Simulation summary

Sr$_2$CuIrIn$_4$ in Amm2, no. 38 was studied in DFT (LDA) (remark: doubtful: it includes the strain energy of another functional's geometry), where its heat of formation equals -0.40 eV per atom.